crystal  space group  functional  remark  barrier to splitting gaseous NH3 in r2SCAN [eV]
GdFeB4 (211)  Pbam  r2SCAN  on (211), with the saddle 0.22 eV below the gas  0.00